Computed values

[vdW-DF2] Zn2CdMgSe4 (space group I-42m, #121): volume of the unit cell = 443.7 Å³, number of atoms in the cell = 16
[MS2] aluminum monotelluride (space group Fm-3m, #225): volume of the unit cell (Z = 4) = 191.5 Å³
[PBE] Ta2ZrN3 (space group I4/mmm, #139): volume of the unit cell (12 atoms) = 134.1 Å³
[Stillinger-Weber (force field)] zinc blende mercuric sulfide: volume of the unit cell = 201.0 Å³, number of formula units Z = 4
[HSE06] CaAg2GeTe4 (space group I-42m): volume of the unit cell = 545.1 Å³, number of formula units Z = 2
[PBE] BaSrSn (space group Pnma): volume of the unit cell (Z = 4) = 502.2 Å³, volume per atom = 41.85 Å³
[PBEsol] Hg2Pb3S4Se (space group I-4m2, #119): volume of the unit cell = 630.9 Å³, number of atoms in the cell = 20
[r2SCAN] InGaSSe2 (space group Cc): volume of the unit cell = 613.4 Å³, number of formula units Z = 4
[r2SCAN] Ga7Ni24Fe (space group Pm-3m, #221): volume of the unit cell (32 atoms) = 353.6 Å³
[vdW-DF-cx] OsNaO3 (space group Pnma, #62): volume of the unit cell = 217.2 Å³, number of atoms in the cell = 20, volume per atom = 10.86 Å³
[LDA] GaInAsSb (space group P3m1, #156): volume of the unit cell = 222.3 Å³, number of formula units Z = 2
[r2SCAN] CrAlLa2O6 (space group P21/c, #14): volume of the unit cell = 226.4 Å³, number of formula units Z = 2
[r2SCAN] ScBN2 (space group P3m1): volume of the unit cell = 40.97 Å³, number of atoms in the cell = 4
[PBEsol] lanthanum tantalate (space group P4/nbm, #125): volume of the unit cell = 162.9 Å³, number of formula units Z = 2
[HISS] BaSrSe2O6 (space group R-3): volume of the unit cell (hexagonal axes) = 533.6 Å³, number of formula units Z = 3
[MACE-MPA-0 (machine-learned potential)] RbNa2P (space group Fm-3m): volume of the unit cell (Z = 4) = 398.6 Å³, volume per atom = 24.91 Å³